Simulation summary

When La2Au4GaGe3 (No. 115) is calculated with DFT-r2SCAN, the unscreened plasma energy of free electrons is 4.67 eV, the least unscreened plasma energy over polarisations is 3.79 eV, the lowest plasmon is 13.02 eV, the sunlight absorbed by an opaque piece is 42 %, the daylight through a 10 nm film is 23 % and the width of hyperbolic range is 0.00 eV.

We ran r²SCAN+U+rVV10 on SrFe2I8 (No. 12) and found that its hole mass (along b) is 1.3 m_e, its hole mass (at 11° from the normal to the ab plane) is 9.3 m_e and its hole mass (at 11° from a) is 26 m_e.

We ran DFT-r2SCAN on MoNi2Rh (No. 119) and found that its reflectance (450 nm) is 73 %, its reflectance (550 nm) is 65 %, its reflectance (633 nm) is 63 % and its reflectance (650 nm) is 63 %.

When La3Ir3Si2 (No. 62) is calculated with DFT-r2SCAN, the electrons per atom (filled shells, La 5d) is 2.1, the band centre from the Fermi level (filled shells, La 5d) is -2.62 eV, the electrons per atom (filled shells, La 4f) is 0.2, the band centre from the Fermi level (filled shells, La 4f) is -2.02 eV, the electrons per atom (filled shells, Ir 5d) is 8.0 and the band centre from the Fermi level (filled shells, Ir 5d) is -2.76 eV.

When SrNb2O4 (No. 57) is calculated with DFT-r2SCAN, the hole Frohlich coupling is 0.692, the hole polaron binding is 32 meV, the hole polaron mass is 0.73 m_e and the mean longitudinal polar phonon is 45 meV.

When Sc4N2S3 (No. 12) is calculated with DFT-r2SCAN, the mean Bader charge (Sc) is 1.88 e, the mean Bader charge (N) is -1.71 e and the mean Bader charge (S) is -1.37 e.

When Hf3Pd3Sb4 (No. 220) is calculated with DFT-r2SCAN, the net magnetic moment is 0.00 μB per atom.

We ran DFT-r2SCAN on the (100) face of Pd3AgSe (No. 205) and found that its work function is 4.77 eV.

We ran DFT-PBEsol on HfTiNi6 (No. 187) and found that its resistivity at 300 K is 21.7 μΩ cm.

We ran DFT-r2SCAN on BaSr (No. 187) and found that its nearest neighbours (Ba–Sr) is 4.42 Å.

When Pt5Cu7 (P2) is calculated with DFT-r2SCAN, the plasma frequency is 4.50 eV, the rms Fermi velocity is 5.21 ×10⁵ m/s, the resistivity times mean free path is 13.9 ×10⁻¹⁶ Ω m², the lowest plasma frequency is 3.57 eV, the highest plasma frequency is 5.79 eV and the resistivity times mean free path along best axis is 9.06 ×10⁻¹⁶ Ω m².

When AgPd2(PO4)2 (Fddd) is calculated with DFT-r2SCAN, the rms displacement at 298 K (Ag, a) is 0.079 Å, the rms displacement at 298 K (Ag, b) is 0.088 Å, the rms displacement at 298 K (Ag, c) is 0.101 Å, the rms displacement at 298 K (Pd, a) is 0.071 Å, the rms displacement at 298 K (Pd, b) is 0.083 Å and the rms displacement at 298 K (Pd, c) is 0.066 Å.

We ran r²SCAN+rVV10 shifted to the HSE06 gap on C7H10N2 (No. 14) and found that its refractive index at 589 nm (along b) is 1.74, its refractive index at 589 nm (at 24° from c) is 1.74 and its refractive index at 589 nm (at 23° from a) is 1.96.

When BaLaSn2N3 (No. 1) is calculated with DFT-r2SCAN, the largest atomic moment is 0.20 μB, the magnetisation is 0.00 T, the size of the spin polarisation at Fermi level is 0.00 % and the lead of parallel spins over the best other order is -9 meV per magnetic atom.

When the (100) face of CaPt2O4 (No. 131) (outermost layer a half layer of Ca, subsurface PtO4) is calculated with DFT-r2SCAN, the outer atoms move out from slab middle (Ca) is -0.33 Å.

When LaCrAs2 (No. 166) is calculated with DFT-r2SCAN, the states at the Fermi level per eV per atom of its element (La 5d) is 0.082, the states at the Fermi level per eV per atom of its element (La 4f) is 0.013, the states at the Fermi level per eV per atom of its element (Cr 3d) is 0.053, the states at the Fermi level per eV per atom of its element (As 4s) is 0.002 and the states at the Fermi level per eV per atom of its element (As 4p) is 0.018.